First-principles data

- TeO3 [P-1]: DFT-r2SCAN incompressibility 54 GPa
- Cu4SrBaSi2 [P-6m2]: DFT-r2SCAN incompressibility 67 GPa